First-principles data

* CaZrBi2 (R-3m): r2SCAN+rVV10 unscreened plasma energy of free electrons 2.58 eV, least unscreened plasma energy over polarisations 2.11 eV, lowest plasmon 14.72 eV, sunlight absorbed by an opaque piece 56 %, daylight through a 10 nm film 43 %, width of hyperbolic range 0.00 eV